Within r²SCAN with hybrid band edges, SiGe3 covered by amorphous Hf0.8Al0.2O1.9 (remark: a learned potential made the glass; this method failed its lab check) is found to have an electron barrier of 2.418 eV and a hole barrier of 3.154 eV.
Within DFT (r2SCAN), rhombohedral Ga3Ho6Ni13 (R-3m, No. 166) (remark: 4f levels left out) is found to have a calculated band gap of 0.00 eV.
Within r²SCAN+U, mullite-type Al2Bi2Fe2O9 is found to have a bulk modulus of 101 GPa.
Within DFT (r2SCAN), triclinic CaGa2Te6W (P1, No. 1) is found to have a formation energy of -0.55 eV per atom.